First-principles data

According to r2SCAN+rVV10 with HSE06 band edges, a S-site vacancy in S3 Sb1 Tl3 (R3m, no. 160) (remark: further charges may be stable) has an emission width at 300 K (hole capture at charge 0) of 0.32 eV.

According to r2SCAN with HSE06 band edges, As-site Ge in As1 Au1 O4 (C2/c, no. 15) (remark: further charges may be stable) has an emission width at 300 K (electron capture at charge 0) of 0.50 eV.